Simulation summary

Ru$_{4}$VTi$_{5}$ [P4/mmm, no. 123] / r²SCAN / total magnetic moment per formula unit 0.00 μB
VHI [P6$_{3}$/mmc, no. 194] / LDA (remark: another spin order may be lower) / total magnetic moment per formula unit 3.00 μB